DFT results

With vdW-DF3-opt1, we obtain for SnGaTi4 (space group P-6m2) a conventional cell volume (6 atoms) of 100.6 Å³. Calculations on Rh2Ir7C (space group P-6m2) with DFT (r2SCAN) yield a conventional cell volume (Z = 1) of 133.4 Å³.